C4H12F4O2Se2Sn2 (P-1) by rVV10 => cell volume (Z = 1) 309.8 Å³
Ca4N2HCl (R-3m) by PBE0 => conventional cell volume (hexagonal axes) 420.9 Å³, number of atoms in the cell 24
Sn3Ga (No. 122) by r2SCAN+rVV10 => conventional cell volume 407.4 Å³, number of formula units Z 4
Ti2O3(C2O4) (C2/m) by r2SCAN+D4 => volume of the conventional unit cell 255.6 Å³, number of atoms in the cell 22
BaPt4Ag (F-43m) by HISS => volume of the conventional unit cell (24 atoms) 459.3 Å³, volume per atom 19.14 Å³
Sr6Te3S2Se (No. 5) by PBEsol => unit cell volume 764.4 Å³, number of formula units Z 2
Cu6Tl2Se3S (No. 8) by r²SCAN => unit cell volume 463.1 Å³, number of atoms in the cell 24, volume per atom 19.30 Å³
AlB2-type niobium diboride (No. 191) by r²SCAN => volume of the unit cell 27.70 Å³, number of formula units Z 1
GeO2 (germanium dioxide) (No. 46) by N12 => unit-cell volume (24 atoms) 477.0 Å³
Ba2GeTe2F2 (P-4m2) by BLYP => unit cell volume 221.9 Å³, number of atoms in the cell 7
InSb5Te9 (No. 8) by HSE06+D3 => cell volume V 960.7 Å³, number of formula units Z 2
ScTmO2Te (No. 11) by r²SCAN => unit cell volume 181.8 Å³, number of formula units Z 2
Bi3Ag (No. 11) by r2SCAN+rVV10 => volume of the conventional unit cell (72 atoms) 2223 Å³, volume per atom 30.88 Å³
Pd5Al (Pmmn) by MACE-MPA-0 (machine-learned potential) => unit cell volume 181.2 Å³, number of atoms in the cell 12
AgGaSe2 (silver gallium selenide) (No. 166) by PBE => unit-cell volume (hexagonal axes) 249.6 Å³, number of formula units Z 3
Ca2MgSe3 (Cc) by vdW-DF-cx => unit cell volume 772.8 Å³, number of formula units Z 4, volume per atom 32.20 Å³